r²SCAN gives Mn2WAl intermetallic in #225 an elastic shear modulus of 80.0 GPa, a modulus of elasticity of 204 GPa, a lateral contraction ratio ν of 0.27, a crystallographic density Dx of 9.34 g/cm³, a bulk modulus of elasticity of 150 GPa and a universal anisotropy of 2.3.
r²SCAN predicts that Nb2Pd intermetallic in #129 has a resistivity × MFP, worst axis of 15.8 ×10⁻¹⁶ Ω m².
HSE06 with spin–orbit coupling gives hole transport in zirconium sulfide (ZrS3) in #63 a peak τ-scaled power factor σS²/τ at 300 K under the constraint abs(S) ≥ 100 μV K⁻¹ of 9.8 ×10¹⁰ W/(m K² s).
r²SCAN gives CaLa3Ir2 intermetallic in #72 (remark: metallic, and in good metals electrons carry most of the heat) a Pugh's ductility index (B/G) of 4.90, a vl of 3.18 km/s, a transverse wave speed cT of 1.27 km/s, an average acoustic velocity of 1.44 km/s, a Debye characteristic temperature of 138 K and a κph,min of 0.33 W/m-K.